Simulation summary

Formula & Symmetry & Case & Method & Remark & Result \\
\hline
Au$_4$Pt$_2$Pd$_3$ & C2/m & - & r2SCAN & - & interband contribution to ε$_2$ at 3 eV 10; interband contribution to ε$_2$ at 5 eV 5.0 \\
HgRh$_2$Mg$_3$ & P4/mmm & (001) face & r2SCAN & - & O adsorption energy (r2SCAN) -0.67 eV; CO adsorption energy using the regularized-restored SCAN (r²SCAN) functional -1.36 eV; r2SCAN adsorption energy of O relative to that of CO 0.689 eV \\
LaFBrI & R3m & - & BEEF-vdW & - & lowest zone-centre optic mode frequency (negative when imaginary) 68.55 1/cm \\
RhNiW$_2$ & Pmm2 & - & r2SCAN & - & N_5d(E$_F$) of W in states/(eV·W atom) 0.63; N_3d(E$_F$) of Ni in states/(eV·Ni atom) 0.65; N_4d(E$_F$) of Rh in states/(eV·Rh atom) 0.36 \\
Li4V2F9 & P-3c1 & - & r2SCAN+U & - & main component V$_{zz}$ of the EFG tensor at V 5.08 ×10²¹ V/m²; EFG asymmetry (V) 0.00; magnitude of C$_Q$(V) 6.39 MHz; V NQR frequency ν$_{NQR}$ (highest line) 1.37 MHz \\
potassium tin tribromide & Cmcm & - & r2SCAN+rVV10 & - & avg. Bader vol. (K) 21.7 Å³; avg. Bader vol. (Sn) 23.4 Å³; avg. Bader vol. (Br) 39.8 Å³ \\
Th$_3$SiBi$_2$ & Fddd & - & r2SCAN & - & E$_f$ -0.81 eV/atom \\
Al$_{12}$Rh$_4$Ca$_3$ & P6$_3$/mmc & - & r2SCAN & - & N(E$_F$) 0.27 per eV per atom \\
PtPd4Ni4 & I4/mmm & (100) surface, 8.0 Å film & EAM (force field) & - & specific surface energy 1.89 J/m2 \\
NbNF$_2$ & Pbca & - & r2SCAN+rVV10 & - & mean atomic volume 11.8 Å^3/atom \\
Sr3SiO5 & I4/mcm & - & Meep, on r2SCAN with the gap of HSE06 & - & extinction ratio of the wire-grid polariser at a wavelength of 193 nm 1.6 dB; wire-grid polarizer transmittance at 193 nm 88 % \\
In$_2$RaP$_2$ & P6$_3$/mmc & Cd replacing In (Cd$_{\mathrm{In}}$), 1 in every 12 substituted & MGGAC & doubtful: the moment doesn't fit the electron count, so bands are partly filled on this k-mesh & calculated widest band gap in the vicinity of the Fermi level 0.623 eV; calculated HOMO-LUMO gap 0.000 eV \\
Pt$_2$Mg$_4$LaBa & Amm2 & - & r2SCAN & - & main component V$_{zz}$ of the EFG tensor at Ba -5.85 ×10²¹ V/m²; EFG asymmetry (Ba) 0.88; magnitude of C$_Q$(Ba) 33.4 MHz; Ba NQR frequency ν$_{NQR}$ (highest line) 18.7 MHz; main component V$_{zz}$ of the EFG tensor at La 9.81 ×10²¹ V/m²; EFG asymmetry (La) 0.33 \\
InSc$_3$S$_6$ & I4$_1$/amd & temperature: 600, bands: hse06, carriers: electrons, doping: 19 & AMSET without the carriers' screening of phonons (r2SCAN's bands fitted to HSE06's, with spin-orbit coupling) & - & electron mobility at 600 K (AMSET) 25 cm²/Vs; AMSET electron mobility along the second-best axis at 600 K 27 cm²/Vs; ratio of POP to total scattering rate for electrons in the pristine crystal at T = 600 K 100 %; polar optical phonon scattering rate of electrons in the pure crystal at 600 K 165.0 per ps; μ$_n$ from AMSET at 600 K and 10¹⁹ electrons/cm³ 21 cm²/Vs; n-type electrical conductivity from AMSET at a carrier density of 10¹⁹ cm⁻³ and T = 600 K 33 S/cm \\
2H-WSe2 & P63/mmc & +1.2% shear strain between [11-20] and [1-100] & HSE06+D3 & - & lowest zone-centre optic mode frequency (negative when imaginary) 20.65 1/cm \\
Ti6O2N & P-31m & - & r2SCAN & - & N(E$_F$) 0.67 per eV per atom \\
Zn$_2$HgTe$_3$ & Cc & electrons & r2SCAN+SOC & - & thermopower at room temperature for a doping level of 1e+18 cm⁻³ -169 μV/K; thermopower at room temperature for a doping level of 1e+19 cm⁻³ -54 μV/K \\
La$_7$Br$_{12}$Cl & R$\bar{3}$ & - & r2SCAN+rVV10 & - & avg. Bader vol. (La) 24.4 Å³; avg. Bader vol. (Br) 38.1 Å³; avg. Bader vol. (Cl) 23.8 Å³ \\
NpCa$_2$RbBr$_8$ & P2/m & - & r2SCAN+U & - & avg. Bader vol. (Rb) 27.7 Å³; avg. Bader vol. (Ca) 14.6 Å³; avg. Bader vol. (Np) 22.5 Å³; avg. Bader vol. (Br) 43.5 Å³ \\
Ga$_3$Pd$_4$Ba$_2$Ge & P$\bar{4}$m2 & - & r2SCAN & - & 5p orbital population per Ba atom (occupied states) 5.9; centre of gravity of the occupied Ba 5p states with respect to the Fermi energy -13.32 eV; 4d orbital population per Pd atom (occupied states) 9.3; centre of gravity of the occupied Pd 4d states with respect to the Fermi energy -3.20 eV; 4s orbital population per Ga atom (occupied states) 1.4; centre of gravity of the occupied Ga 4s states with respect to the Fermi energy -6.19 eV \\
Zn$_3$MgBa$_3$ & Cmcm & - & r2SCAN & - & avg. Bader vol. (Ba) 34.4 Å³; avg. Bader vol. (Mg) 19.2 Å³; avg. Bader vol. (Zn) 36.8 Å³ \\
type-I clathrate Cu$_3$Ba$_4$Ge$_{20}$ & - & - & r2SCAN+rVV10 & - & E$_f$ -0.34 eV/atom \\
Y2NiZn & P4/mmm & - & MACE-MPA-0 (machine-learned potential) & - & Voigt–Reuss–Hill shear modulus 28.13 GPa; E$_{VRH}$ 73.97 GPa; single-crystal elastic constant C11 108.1 GPa; single-crystal elastic constant C12 47.25 GPa; single-crystal elastic constant C13 50.86 GPa; single-crystal elastic constant C33 87.13 GPa \\
Nb$_3$TiO$_6$ & R$\bar{3}$ & N replacing O (N$_{\mathrm{O}}$), at (0.03, 0.21, 0.67), Wyckoff 18f & r2SCAN with HSE06 band edges & - & (-/0) charge transition level above the VBM 0.11 eV; (-/0) charge transition level below the CBM 1.25 eV \\